{"compound": "trigonal AuAg2In", "space_group": "P-3m1", "method": "DFT (PBEsol)", "lattice constant a [Å]": 3.019, "lattice constant c [Å]": 9.232, "density [g/cm³]": 12.02, "mean distance to the nearest neighbour [Å]": 2.867}